Formula & Space group & System & Method & Remark & Result \\
\hline
La4CuO7 & C2/m & - & r2SCAN & - & mean linear thermal expansion at 300 K 11.8 ppm/K; mean linear thermal expansion from 300 to 1000 K 12.8 ppm/K; fully quasi harmonic thermal expansion at 300 K 12.7 ppm/K; mean Gruneisen parameter at 300 K 1.83; thermal pressure at 300 K 4.2 MPa/K; zero point swelling 0.65 % of volume \\
CdHfTeO₆ & P3̄1c, no. 163 & - & r2SCAN & - & electrons per atom (filled shells, Cd 4d) 9.9; band centre from the valence band top (filled shells, Cd 4d) -5.87 eV; electrons per atom (filled shells, Hf 5d) 1.6; band centre from the valence band top (filled shells, Hf 5d) -3.03 eV; electrons per atom (filled shells, Te 5s) 0.7; band centre from the valence band top (filled shells, Te 5s) -9.05 eV \\
stannite-type Cu₂HgSnTe₄ & - & manganese on the mercury site, 1 in every 4 substituted & r2SCAN & doubtful: the moment doesn't fit the electron count, so bands are partly filled on this k-mesh & net spin moment of the cell 4.5 μB; largest spin moment on one atom 4.468 μB \\
BeSeO₃·H₂O & P2₁2₁2₁, no. 19 & carbon on the oxygen site, 4a position (0.21, 0.83, 0.88), optimal growth conditions for forming this defect & r2SCAN with HSE06 band edges & - & formation energy with Fermi level at valence band top (charge +2) 2.90 eV; formation energy with Fermi level at valence band top (charge +1) 4.65 eV; formation energy with Fermi level at valence band top (charge -1) 10.73 eV; formation energy with Fermi level at valence band top (charge -2) 14.34 eV \\
orthorhombic SrCaSn (100)/hexagonal CaIn₂P₂ (0001) stack & - & - & r2SCAN+rVV10 with HSE06 band edges & - & valence offset (film less substrate) -0.36 eV; conduction offset (film less substrate) -0.88 eV \\
Ag₂CdSiSeTe₃ & P1, no. 1 & P1 ordering, 42% unlike pairs & HSE06 & - & theoretical band gap 0.9 eV \\
YbPtO₃ & Cmcm, no. 63 & - & r2SCAN & - & net magnetic moment 0.0 μB/atom \\
NiCu₃Au₂ & Cmmm, no. 65 & - & r2SCAN & - & interband ε2 (0.5 eV) 30; interband ε2 (0.75 eV) 51; interband ε2 (1 eV) 45; interband ε2 (1.25 eV) 36; interband ε2 (1.5 eV) 23; interband ε2 (2 eV) 15 \\
C14H16N8O4Pt & P-1 & - & r2SCAN+rVV10 & - & shear modulus 5.3 GPa; Young's modulus 14.1 GPa; Poisson ratio 0.32; density 2.16 g/cm³; hydrostatic bulk modulus 12.8 GPa; universal anisotropy index 1.4 \\
Hf₃TaC₄ & Cmmm, no. 65 & - & r2SCAN & - & field gradient Vzz (Ta) -4.95 ×10²¹ V/m²; field gradient's asymmetry (Ta) 0.98; quadrupole coupling size (Ta) 379 MHz; highest NQR line (Ta) 72.9 MHz \\
CaYCuTe₂Se & Cmcm, no. 63 & - & r2SCAN + spin-orbit coupling & The undoped crystal's own electrons and holes change the coefficient by 10 μV/K or more up to 10¹⁹ per cm³ at 900 K, and the second set's often at heavier doping and lower temperature too. Those values hang on the gap, and on giving electrons and holes the same relaxation time. r2SCAN usually makes a gap too narrow. HSE06 gives these bands a gap of 1.01 eV & undoped carriers of each sign (600 K) 4.5e+16 per cm³; undoped carriers of each sign (900 K) 8.6e+17 per cm³ \\
h-yttrium indium oxide & - & interstitial oxygen & r2SCAN with HSE06 band edges & - & zero phonon line (hole capture at charge -1) 2.14 eV; classical barrier to nonradiative capture (hole capture at charge -1) 0.02 eV \\
MgIn2SnAs4 & I-42m & - & LDA & - & volume 27 Å³/atom \\
(010)-oriented BaCoN₃ surface & C2/m, no. 12 & BaCoN₃ termination above BaCoN₃, from the bulk band edges & HSE06 & - & surface ionization energy 3.2 eV \\
Ag₂SnTe₃ & Fddd, no. 70 & - & r2SCAN+rVV10 & - & density 7.59 g/cm³; energy above competing phases 26 meV/atom; cohesive energy 3.02 eV/atom; states at Fermi level 0.54 per eV per atom \\
Pb₂SnSiP₄ & I4̄, no. 82 & - & PET-OMat-S (machine-learned potential) & doubtful: the cell is unstable against strain in DFT & elastic constant C11 105.8 GPa; elastic constant C12 55.01 GPa; elastic constant C13 26.43 GPa; elastic constant C33 51.89 GPa; elastic constant C44 18.35 GPa \\
C₇H₁₄Br₂O₃ & Pmn2₁, no. 31 & - & r2SCAN+rVV10 & - & shear modulus 4.6 GPa; Young's modulus 11.9 GPa; Poisson ratio 0.30; density 1.92 g/cm³; hydrostatic bulk modulus 9.9 GPa; universal anisotropy index 1.5 \\
Sr₂PdHg & P2₁/m, no. 11 & - & Eliashberg theory (on r2SCAN's linear response, with PBEsol's spin-orbit correction) & - & Sommerfeld coefficient γ in r2SCAN, with any correction for spin-orbit coupling 9.81 mJ/(mol K²); superconducting temperature by anisotropic Eliashberg theory in r2SCAN, with any correction for spin-orbit coupling 0.0 K; electron-phonon coupling λ 0.37; superconducting temperature by isotropic Eliashberg theory 0.0 K; product of λ and the phonons' mean square energy in r2SCAN, with any correction for spin-orbit coupling 33 meV²; logarithmic mean energy of the phonons that couple in r2SCAN, with any correction for spin-orbit coupling 8.1 meV \\
BaCaZr2O6 & Cmmm & - & r2SCAN & - & mean Bader basin volume (Ba) 21.6 Å³; mean Bader basin volume (Ca) 13.6 Å³; mean Bader basin volume (Zr) 9.8 Å³; mean Bader basin volume (O) 14.4 Å³ \\
VSbO₂ & C2/m, no. 12 & - & r2SCAN+U & - & magnetisation 0.45 T; spin polarisation at Fermi level 64 % \\
C₈H₈Fe₂N₈O₄S₂ & P1̄, no. 2 & P = 0.5 GPa & HSE12s & doubtful: a label or description may not fit the structure that was computed & theoretical smallest direct gap 2.876 eV \\
(010)-oriented Ti₃SiO surface & Cmcm, no. 63 & 2 Ti termination above Si & r2SCAN & - & work function 3.7 eV \\
VWMoRu & F4̄3m, no. 216 & - & r2SCAN & - & reflectance (450 nm) 62 %; reflectance (550 nm) 62 %; reflectance (633 nm) 60 %; reflectance (650 nm) 59 % \\
C₅H₈N₁₂O₅ & P1̄, no. 2 & - & r2SCAN+rVV10 shifted to the HSE06 gap & - & refractive index at long wavelengths 1.82; electronic permittivity 3.33; refractive index at 589 nm 1.88; birefringence at long wavelengths 0.549; birefringence at 589 nm 0.616; Abbe number 18 \\